Calculations on LaFeRuGe2 in I-4m2 with r2SCAN meta-GGA yield a unit cell volume (Z = 2) of 184.5 Å³.